Simulation summary

Crystal	Space group	Theory	Electrons per atom (filled shells, Sc 3d)	Band centre from the Fermi level (filled shells, Sc 3d) [eV]	Electrons per atom (filled shells, Mn 3d)	Band centre from the Fermi level (filled shells, Mn 3d) [eV]	Electrons per atom (filled shells, Ge 4s)	Band centre from the Fermi level (filled shells, Ge 4s) [eV]
Mn2Sc2Ge2C	C2/m	r²SCAN	1.8	-2.56	5.7	-2.92	1.4	-9.43